## orthorhombic Na3PO4 (Ccc2)
a learned potential, harmonic, on a structure that the potential relaxed and DFT didn't results
upper-to-lower edge frequency ratio of the lowest phonon band gap (machine-learning potential, 1 if no gap): 1.28
ZPE (MLIP): 74.2 meV atom⁻¹
vibrational contribution to the entropy at T = 298 K (ML potential): 165.6 J/(mol K)
lab value: Na3PO4 (P-421c): standard entropy = 41.54 cal/(mol K) (298.15 K, adiabatic calorimetry)

## orthorhombic Th-Sn compound ThSn2 (Cmcm), element: Sn
PBEsol, harmonic, at constant volume results
harmonic lattice specific heat at 298 K computed with the PBEsol functional: 73.2 J/(mol K)

## orthorhombic HfTiB4 (hafnium titanium boride) (Pmmm)
PET-OMAD-S (machine-learned potential) results
mean linear thermal expansivity at room temperature: 5.223 ppm/°C
overall Grueneisen parameter (T = 300 K): 1.258
isobaric heat capacity at room temperature: 95.46 J/(mol K)
S at 298.15 K: 73.86 J/(mol K)

## Li8Ca3MgF16 (I4/mmm)
r2SCAN, harmonic, at constant volume results
Cv (r2SCAN, harmonic, T = 298 K): 574 J/(mol K)